Calculated properties

Calculations on ilinskite (NaCu5O2(SeO3)2Cl3) with r2SCAN+U yield a volume of the conventional unit cell (Z = 4) of 1204 Å³.
With DFT-PBEsol, we obtain for TiZrO4 [C2/m] a cell volume of 316.7 Å³, a number of formula units Z of 4 and a volume per atom of 13.20 Å³.
With DFT (r2SCAN), we obtain for CuBiCl4 [Cmmm] a volume of the conventional unit cell (Z = 2) of 303.1 Å³ and a volume per atom of 25.26 Å³.
With PET-OMat-S (machine-learned potential), we obtain for WRuSiGe3 [Amm2] a unit cell volume of 180.7 Å³, a number of atoms in the cell of 12 and a volume per atom of 15.06 Å³.
With DFT (r2SCAN), we obtain for Pb2TiSnO6 [Fm-3m] a unit cell volume (40 atoms) of 513.7 Å³ and a volume per atom of 12.84 Å³.
With DFT (r2SCAN), we obtain for LiMgInPb3 [C2] a cell volume of 317.0 Å³ and a number of formula units Z of 2.
With r2SCAN+rVV10, we obtain for Pb3Sn [P-4m2] a cell volume of 158.0 Å³, a number of formula units Z of 1 and a volume per atom of 39.49 Å³.
With SevenNet-0 (machine-learned potential), we obtain for BeZn4Se2Te3 [R3m] a unit cell volume (hexagonal axes, 30 atoms) of 771.4 Å³.